Simulation summary

According to r2SCAN, rhombohedral NbO12P3Zr [R3c, rhombohedral] has a bulk over shear modulus of 2.39, a longitudinal sound speed of 6.91 km/s, a transverse sound speed of 3.58 km/s, a mean sound speed of 4.01 km/s, a Debye temperature of 486 K and a minimum lattice thermal conductivity of 1.3 W/(m K). According to r2SCAN, Sr3TbRhO6 [R-3c] has a bulk over shear modulus of 1.82, a longitudinal sound speed of 5.59 km/s, a transverse sound speed of 3.15 km/s, a mean sound speed of 3.50 km/s, a Debye temperature of 430 K and a minimum lattice thermal conductivity of 1.1 W/(m K). According to r2SCAN+rVV10, monoclinic C12H8AgN2O4 [P2_1/c, monoclinic] has a bulk over shear modulus of 2.79, a longitudinal sound speed of 3.90 km/s, a transverse sound speed of 1.92 km/s, a mean sound speed of 2.16 km/s, a Debye temperature of 299 K and a minimum lattice thermal conductivity of 0.93 W/(m K). At the r2SCAN level, hexagonal AlC2CuV4 [P-6m2, hexagonal] (remark: metallic, and in good metals electrons carry most of the heat) shows a bulk over shear modulus of 1.87, a longitudinal sound speed of 7.54 km/s, a transverse sound speed of 4.22 km/s, a mean sound speed of 4.69 km/s, a Debye temperature of 618 K and a minimum lattice thermal conductivity of 1.7 W/(m K). According to r2SCAN, trigonal F6TiTl2 [P-3m1, trigonal] has a bulk over shear modulus of 3.07, a longitudinal sound speed of 2.76 km/s, a transverse sound speed of 1.31 km/s, a mean sound speed of 1.48 km/s, a Debye temperature of 174 K and a minimum lattice thermal conductivity of 0.47 W/(m K). At the r2SCAN level, monoclinic chromium tetraphosphide [C2/c, monoclinic] shows a bulk over shear modulus of 1.23, a longitudinal sound speed of 7.30 km/s, a transverse sound speed of 4.56 km/s, a mean sound speed of 5.02 km/s, a Debye temperature of 599 K and a minimum lattice thermal conductivity of 1.5 W/(m K). At the r2SCAN level, orthorhombic S4Sc2Y [Cmcm, orthorhombic] (remark: metallic, and in good metals electrons carry most of the heat) shows a bulk over shear modulus of 1.86, a longitudinal sound speed of 6.51 km/s, a transverse sound speed of 3.64 km/s, a mean sound speed of 4.06 km/s, a Debye temperature of 443 K and a minimum lattice thermal conductivity of 1.0 W/(m K). According to r2SCAN, triclinic Ir3La5MgO16 [P-1, triclinic] has a bulk over shear modulus of 2.28, a longitudinal sound speed of 5.47 km/s, a transverse sound speed of 2.88 km/s, a mean sound speed of 3.22 km/s, a Debye temperature of 410 K and a minimum lattice thermal conductivity of 1.1 W/(m K). At the r2SCAN level, triclinic Ge3Li4O10Si [P1, triclinic] shows a bulk over shear modulus of 1.78, a longitudinal sound speed of 5.77 km/s, a transverse sound speed of 3.27 km/s, a mean sound speed of 3.64 km/s, a Debye temperature of 468 K and a minimum lattice thermal conductivity of 1.3 W/(m K). At the r2SCAN level, Sc5As4Te [Immm] (remark: metallic, and in good metals electrons carry most of the heat) shows a bulk over shear modulus of 1.47, a longitudinal sound speed of 5.71 km/s, a transverse sound speed of 3.41 km/s, a mean sound speed of 3.77 km/s, a Debye temperature of 404 K and a minimum lattice thermal conductivity of 0.90 W/(m K). At the r2SCAN level, orthorhombic CuMgO4Pd [Imma, orthorhombic] shows a bulk over shear modulus of 3.22, a longitudinal sound speed of 6.32 km/s, a transverse sound speed of 2.96 km/s, a mean sound speed of 3.34 km/s, a Debye temperature of 446 K and a minimum lattice thermal conductivity of 1.4 W/(m K). At the r2SCAN level, YMnGe [Pnma] (remark: metallic, and in good metals electrons carry most of the heat) shows a bulk over shear modulus of 1.34, a longitudinal sound speed of 5.23 km/s, a transverse sound speed of 3.20 km/s, a mean sound speed of 3.53 km/s, a Debye temperature of 387 K and a minimum lattice thermal conductivity of 0.88 W/(m K). According to r2SCAN, tetragonal IrNi4Pt4 [I4/mmm, tetragonal] (remark: metallic, and in good metals electrons carry most of the heat) has a bulk over shear modulus of 2.55, a longitudinal sound speed of 4.72 km/s, a transverse sound speed of 2.40 km/s, a mean sound speed of 2.69 km/s, a Debye temperature of 337 K and a minimum lattice thermal conductivity of 0.94 W/(m K). At the r2SCAN level, hexagonal Al3La2Pd [P6_3/mmc, hexagonal] (remark: metallic, and in good metals electrons carry most of the heat) shows a bulk over shear modulus of 2.01, a longitudinal sound speed of 4.66 km/s, a transverse sound speed of 2.55 km/s, a mean sound speed of 2.84 km/s, a Debye temperature of 304 K and a minimum lattice thermal conductivity of 0.70 W/(m K). At the r2SCAN level, cubic Co25Ni4 [I-43m, cubic] (remark: metallic, and in good metals electrons carry most of the heat) shows a bulk over shear modulus of 3.40, a longitudinal sound speed of 5.74 km/s, a transverse sound speed of 2.64 km/s, a mean sound speed of 2.97 km/s, a Debye temperature of 400 K and a minimum lattice thermal conductivity of 1.3 W/(m K). According to r2SCAN, tetragonal La3PdZn2 [P4/mmm, tetragonal] (remark: metallic, and in good metals electrons carry most of the heat) has a bulk over shear modulus of 2.97, a longitudinal sound speed of 3.41 km/s, a transverse sound speed of 1.64 km/s, a mean sound speed of 1.85 km/s, a Debye temperature of 186 K and a minimum lattice thermal conductivity of 0.43 W/(m K). According to r2SCAN, CoNi4Rh2Ir [P2/m] (remark: metallic, and in good metals electrons carry most of the heat) has a bulk over shear modulus of 2.01, a longitudinal sound speed of 5.80 km/s, a transverse sound speed of 3.17 km/s, a mean sound speed of 3.54 km/s, a Debye temperature of 458 K and a minimum lattice thermal conductivity of 1.3 W/(m K). At the r2SCAN+rVV10 level, hexagonal C9H14AgN5S3 [P6_3/m, hexagonal] shows a bulk over shear modulus of 2.38, a longitudinal sound speed of 4.29 km/s, a transverse sound speed of 2.23 km/s, a mean sound speed of 2.49 km/s, a Debye temperature of 347 K and a minimum lattice thermal conductivity of 1.1 W/(m K). At the r2SCAN level, hexagonal AsLaPd [P6_3/mmc, hexagonal] (remark: metallic, and in good metals electrons carry most of the heat) shows a bulk over shear modulus of 2.35, a longitudinal sound speed of 4.43 km/s, a transverse sound speed of 2.31 km/s, a mean sound speed of 2.58 km/s, a Debye temperature of 273 K and a minimum lattice thermal conductivity of 0.63 W/(m K). According to r2SCAN, monoclinic CuSe2Y [C2/m, monoclinic] has a bulk over shear modulus of 1.97, a longitudinal sound speed of 4.12 km/s, a transverse sound speed of 2.26 km/s, a mean sound speed of 2.52 km/s, a Debye temperature of 264 K and a minimum lattice thermal conductivity of 0.59 W/(m K). At the r2SCAN level, tetragonal CLa4Sn2 [I4/mmm, tetragonal] (remark: metallic, and in good metals electrons carry most of the heat) shows a bulk over shear modulus of 1.78, a longitudinal sound speed of 4.01 km/s, a transverse sound speed of 2.27 km/s, a mean sound speed of 2.53 km/s, a Debye temperature of 238 K and a minimum lattice thermal conductivity of 0.47 W/(m K). According to r2SCAN, orthorhombic AuBa4Pt3 [Pmm2, orthorhombic] (remark: metallic, and in good metals electrons carry most of the heat) has a bulk over shear modulus of 2.56, a longitudinal sound speed of 2.72 km/s, a transverse sound speed of 1.38 km/s, a mean sound speed of 1.54 km/s, a Debye temperature of 147 K and a minimum lattice thermal conductivity of 0.31 W/(m K). At the r2SCAN level, hexagonal CoGa3Ge2Sc3 [P-62m, hexagonal] (remark: metallic, and in good metals electrons carry most of the heat) shows a bulk over shear modulus of 1.39, a longitudinal sound speed of 5.88 km/s, a transverse sound speed of 3.56 km/s, a mean sound speed of 3.93 km/s, a Debye temperature of 459 K and a minimum lattice thermal conductivity of 1.1 W/(m K). According to r2SCAN+rVV10, triclinic CuSe3Te [P-1, triclinic] (remark: metallic, and in good metals electrons carry most of the heat) has a bulk over shear modulus of 2.51, a longitudinal sound speed of 2.50 km/s, a transverse sound speed of 1.28 km/s, a mean sound speed of 1.43 km/s, a Debye temperature of 142 K and a minimum lattice thermal conductivity of 0.31 W/(m K).